Computed values

r2SCAN predicts that cubic AlCu (No. 221) has a volume of the conventional unit cell (Z = 1) of 25.76 Å³.